Computed values

Ti2ZnAl3 (space group Cmmm) | PBEsol | lowest zone-centre optic mode frequency (negative when imaginary) 150.5 cm⁻¹ | electron-phonon coupling strength λ 0.225 | conduction-electron mean free path at 300 K 9.052 nm
KCoO2 (space group P4/nmm), +2% biaxial strain in the (001) plane | B3LYP (remark: not the ground state) | lowest zone-centre optic mode frequency (negative when imaginary) 101.7 cm⁻¹
ScCo2Pb (space group Fm-3m) | LDA | lowest zone-centre optic mode frequency (negative when imaginary) 172.6 cm⁻¹
MgLaCuZn (space group F-43m) | PBEsol | lowest zone-centre optic mode frequency (negative when imaginary) 85.51 cm⁻¹ | electron-phonon coupling strength λ 0.388 | conduction-electron mean free path at 300 K 5.965 nm
N$_{3}$TaZr$_{2}$ (space group #71) | HSE06 | lowest zone-centre optic mode frequency (negative when imaginary) 58.99 cm⁻¹
Au$_{5}$Mn (space group #189), shear strain of +6.75% between the [0001] and [1$\bar{1}$00] directions | PET-OMat-S (machine-learned potential) | lowest zone-centre optic mode frequency (negative when imaginary) 43.24 cm⁻¹
Ga$_{2}$O$_{4}$Sr (space group #11) | r2SCAN | lowest zone-centre optic mode frequency (negative when imaginary) 98.59 cm⁻¹ | direction-averaged optical dielectric constant 3.599 | long-wavelength refractive index n$_{∞}$ averaged over polarisation directions 1.897
CaF$_{6}$HgMg (space group #44) | r2SCAN | lowest zone-centre optic mode frequency (negative when imaginary) 17.27 cm⁻¹ | direction-averaged optical dielectric constant 2.521 | long-wavelength refractive index n$_{∞}$ averaged over polarisation directions 1.588
LaNbO$_{4}$ (space group #141) | r2SCAN | lowest zone-centre optic mode frequency (negative when imaginary) 79.20 cm⁻¹ | lattice thermal conductivity at 300 K, averaged over x, y and z 5.814 W/(m K) | in-plane (⊥ c) lattice thermal conductivity at 300 K 5.206 W/(m K) | κ$_{L}$ along the c axis at 300 K 7.032 W/(m K) | κ$_{l}$,avg (300 K, no isotope scattering) 5.817 W/(m K)
AlB$_{4}$N$_{5}$ (space group #160) | PET-OMat-S+D3(BJ) (machine-learned potential) | lowest zone-centre optic mode frequency (negative when imaginary) 181.9 cm⁻¹ | lattice thermal conductivity at 300 K, averaged over x, y and z 190.8 W/(m K) | in-plane (⊥ c) lattice thermal conductivity at 300 K 248.1 W/(m K) | κ$_{l}$,avg (300 K, no isotope scattering) 231.5 W/(m K)
B$_{2}$FeIrSr (space group #119) | MACE-MPA-0 (machine-learned potential) | lowest zone-centre optic mode frequency (negative when imaginary) 87.29 cm⁻¹
Al$_{5}$Co (space group #47) | PET-OMat-S (machine-learned potential) | lowest zone-centre optic mode frequency (negative when imaginary) 95.41 cm⁻¹
Br$_{6}$Ga$_{2}$Pb (space group #146), biaxial ε$_{∥}$ = -1.5%, (0001) plane | rVV10 | lowest zone-centre optic mode frequency (negative when imaginary) 29.50 cm⁻¹
CrMn2Ni (space group P4/mmm), +1.5% uniaxial strain along [100], other dimensions held | PBEsol (remark: doubtful) | lowest zone-centre optic mode frequency (negative when imaginary) 183.9 cm⁻¹
O$_{2}$Ta (space group #164) | rVV10 | lowest zone-centre optic mode frequency (negative when imaginary) 304.7 cm⁻¹
Mg$_{3}$S$_{3}$SeZn (space group #160), biaxial ε$_{∥}$ = +0.5%, (11$\bar{2}$0) plane | PBEsol | lowest zone-centre optic mode frequency (negative when imaginary) 39.62 cm⁻¹ | direction-averaged optical dielectric constant 4.787 | long-wavelength refractive index n$_{∞}$ averaged over polarisation directions 2.188